| Crystal | Space group | Method | Result |
|---|---|---|---|
| Sr3EuN2I2 | P3m1 | r2SCAN+rVV10 | magnetization 0.39 T |
| trigonal Pu₂KI₆ | P-31m | r2SCAN+U | magnetization 0.29 T |
| orthorhombic FeCoRb₂Se₄ | Fddd | r2SCAN+rVV10 | magnetization 0.051 T; spin polarisation at the Fermi level 100 % |
| monoclinic PaCs₃Cl₇ | Cm | r2SCAN+rVV10 | magnetization 0.028 T |
| monoclinic Cu₂AsF₆ | C2/c | r2SCAN+rVV10 | magnetization 0.098 T; spin polarisation at the Fermi level -100 % |
| rhombohedral PaRb₃Sb₃Se₈ | R-3m | r2SCAN+rVV10 | magnetization 0.024 T |
| trigonal NpAcYO₆ | P-31c | r2SCAN+U | magnetization 0.078 T |
| orthorhombic Mg₆Y₅Sr | Immm | DFT-r2SCAN | magnetization 0.004 T; spin polarisation at the Fermi level -3 % |
| monoclinic Zn₂AgSr₈ | Cm | DFT-r2SCAN | magnetization 0.007 T; spin polarisation at the Fermi level 20 % |
| monoclinic WSr₂NaO₆ | P2₁/c | DFT-r2SCAN | magnetization 0.084 T; spin polarisation at the Fermi level -100 % |
| monoclinic CeS₂ | P2₁/c | DFT-r2SCAN | magnetization 0.17 T; spin polarisation at the Fermi level 97 % |
| tetragonal AlCoNi₂ | I4/mmm | DFT-r2SCAN | magnetization 0.56 T; spin polarisation at the Fermi level -24 % |
| Sc3PtN | Pm-3m | DFT-r2SCAN | magnetization 0.18 T; spin polarisation at the Fermi level 10 % |
| hexagonal Al₅O₈ | P6₃mc | DFT-r2SCAN | magnetization 0.098 T; spin polarisation at the Fermi level -100 % |
| tetragonal Zn₄Ru | I4/m | DFT-r2SCAN | magnetization 0.025 T; spin polarisation at the Fermi level 44 % |
| tetragonal Al₄Ni₁₅Nb | P4/mmm | DFT-r2SCAN | magnetization 0.14 T; spin polarisation at the Fermi level -64 % |